First-principles data

With r2SCAN0, we obtain for Cd₃MgSe₄ (I4̄2m) a volume of the unit cell of 445.6 Å³ and a number of formula units Z of 2. With PBEsol+D3, we obtain for Cd₂MgZn₃Te₆ (P1) a unit cell volume of 366.3 Å³ and a number of atoms in the cell of 12. Calculations on AgScF₄ (R3̄m) with LDA yield a unit cell volume (hexagonal axes) of 219.0 Å³ and a number of formula units Z of 3. Calculations on Cd₃PI₃ (Cmc2₁) with r2SCAN yield a unit cell volume (Z = 4) of 1031 Å³. Calculations on MgWRh₂ (P4/mmm) with r2SCAN+SOC yield a volume of the unit cell (4 atoms) of 59.01 Å³. Calculations on Sc₂SnTe₅ (C2/m) with r2SCAN+rVV10 yield a volume of the unit cell of 3000 Å³ and a number of formula units Z of 12. Calculations on Cs₂CdGeO₄ (I4̄) with r2SCAN yield a unit-cell volume of 314.9 Å³ and a number of atoms in the cell of 16. Calculations on cubic CsFeO₂ with r2SCAN yield a unit-cell volume (32 atoms) of 611.5 Å³. Calculations on AgZn₂GaS₄ (Aem2) with HSE06 yield a cell volume V (Z = 4) of 666.7 Å³. Calculations on NaBiTe₂ (R3̄m) with SevenNet-0 (machine-learned potential) yield a unit-cell volume (hexagonal axes) of 401.6 Å³, a number of atoms in the cell of 12 and a volume per atom of 33.47 Å³. With r2SCAN, we obtain for ordered Ta₀.₅Nb₀.₅C (P6̄m2) a unit-cell volume (4 atoms) of 44.61 Å³. With LDA, we obtain for ZrSn2S3Se3 (P3m1) a cell volume V of 208.1 Å³, a number of formula units Z of 1 and a volume per atom of 23.13 Å³.